Simulation summary

| Crystal | Space group | System | Functional | Remark | Result |
|---|---|---|---|---|---|
| SrCd2Bi2 | P-3m1 | - | HSE12s | - | lowest optical phonon at the zone centre (negative if imaginary) 36.59 cm⁻¹ |
| Cm2SnS5 | Pbam | - | r²SCAN | - | electron mass (along c) 0.19 m_e; electron mass (along b) 0.21 m_e; electron mass (along a) 0.40 m_e |
| Ag2MgSnS4 | I-4 | - | r²SCAN | - | energy above hull 5 meV/atom; cohesive energy 3.48 eV/atom; density 4.23 g/cm³; formation energy with spin-orbit coupling -0.665 eV/atom |
| SrCO3 | P63/mmc | - | r²SCAN | - | magnetic moment 0.00 μB/atom |
| ordered Cs0.5Rb0.5EuSb | P4mm | - | HSE | - | computed band gap 1.48 eV |
| InGa3BP5 | R3m | - | r²SCAN | - | lattice constant a 3.798 Å; lattice constant c 47.04 Å; density 4.151 g/cm³; mean distance to the nearest neighbour 2.266 Å |
| chalcopyrite AuInSe2 | - | - | PET-MAD-S 1.6+D3(BJ) (machine-learned potential) | - | volume 27.0 Å³/atom |
| alpha-quartz SiO2 | - | Zr–S complex (Zr_Si–S_O) | HSE | S_O–Zr_Si(+3) may not be converged; S_O(+2) may not be converged; the host may rearrange around S_O(+2) | binding energy (positive if they attract) (S_O(+2) + Zr_Si(0) + h⁺ → S_O–Zr_Si(+3)) 2.70 eV |
| Sr3Ac2UP6 | C2/m | - | r2SCAN+rVV10 | - | energy above hull 54 meV/atom; cohesive energy 4.80 eV/atom; density 5.57 g/cm³; formation energy with spin-orbit coupling -1.413 eV/atom |
| FeNi15Al4 | P4/mmm | - | r²SCAN | - | site moments (Fe) 3.20 μB |
| CoCu3Al4 | Cmmm | - | MACE-MPA-0 (machine-learned potential) | - | volume 12.7 Å³/atom |
| CsRbInSb2 | Pnma | - | r2SCAN+rVV10 | - | shear modulus 8 GPa; Young's modulus 21 GPa |
| ZrF4 | P21/c | S on F's site, site 4e at 0.14 0.66 0.52, in the growth that favours it most | r2SCAN with HSE06 band edges | further charges may be stable | formation energy with Fermi level in mid gap 2.56 eV |
| Zr3Sn2Se8 | C2/m | N at the Se position (N_Se), lattice site 4i, frac. coords [0.11, 0, 0.4] | r2SCAN+rVV10 with HSE06 band edges | - | transition level above valence band (0/-1) 0.00 eV; transition level below conduction band (0/-1) 0.90 eV |
| Gd2Ti4O11 | C2/c | - | r2SCAN and HSE06 | - | highest polar longitudinal frequency 855 cm-1 |
| MgY4Ga3 | P4/mmm | Cd at the Mg position (Cd_Mg), 1/4 substitution | LDA | - | density of states within about 0.4 eV of the Fermi level 0.591 states/eV per atom |
| BaBi2F12 | P1 | - | r2SCAN and r2SCAN+rVV10 | signs depend on the cell's orientation | Pockels coefficient (r61) 1.54 pm/V; Pockels coefficient (r42) -1.01 pm/V; Pockels coefficient (r53) 1.00 pm/V; Pockels coefficient (r22) -0.88 pm/V; Pockels coefficient (r21) 0.86 pm/V; Pockels coefficient (r63) -0.84 pm/V |
| CaRhIn4 | Pmma | (211) surface | r²SCAN | on (211), C next to Rh, H to Ca and Rh | energy of CH4's fragments side by side in r2SCAN 0.29 eV |
| Sc2Se | P-3m1 | - | r²SCAN | - | plasma frequency 1.62 eV; rms Fermi velocity 1.74 ×10⁵ m/s; resistivity times mean free path 35.5 ×10⁻¹⁶ Ω m²; lowest plasma frequency 1.50 eV; highest plasma frequency 1.67 eV; resistivity times mean free path along best axis 33.0 ×10⁻¹⁶ Ω m² |
| Ba2CaGe2N2 | P21/m | - | r²SCAN | - | phonon-limited resistivity at 300 K along the best direction 17.94 μΩ cm |
| Zr | R-3m | - | r2SCAN+D4 | - | formation energy 0.05 eV/atom |
| Sr2NiCuSn4 | Amm2 | - | r²SCAN | - | plasma frequency 4.20 eV; rms Fermi velocity 6.52 ×10⁵ m/s; resistivity times mean free path 18.9 ×10⁻¹⁶ Ω m²; lowest plasma frequency 3.42 eV; highest plasma frequency 4.63 eV; resistivity times mean free path along best axis 15.1 ×10⁻¹⁶ Ω m² |
| Ba2InSbO | P21/m | - | r2SCAN+rVV10 | - | quadrupole coupling size (Sb) 208 MHz; highest NQR line (Sb) 62.3 MHz; field gradient Vzz (O) 5.67 ×10²¹ V/m²; field gradient's asymmetry (O) 0.33; quadrupole coupling size (O) 3.51 MHz; highest NQR line (O) 1.03 MHz |
| ordered Y2CTe0.5Se0.5 | P-6m2 | - | r²SCAN | - | bulk modulus 97 GPa |